First-principles data

1. MnPd8 (space group I4/mmm): r2SCAN, harmonic ratio of the lowest phonon gap's upper edge to its lower (1 if there is no gap) by r2SCAN 1, zero-point energy by r2SCAN 27.3 meV per atom, vibrational entropy at 298 K by r2SCAN 318.6 J/(mol K)
2. MgAl3 (space group R-3m): r2SCAN, harmonic ratio of the lowest phonon gap's upper edge to its lower (1 if there is no gap) by r2SCAN 1, zero-point energy by r2SCAN 39.2 meV per atom, vibrational entropy at 298 K by r2SCAN 108.0 J/(mol K)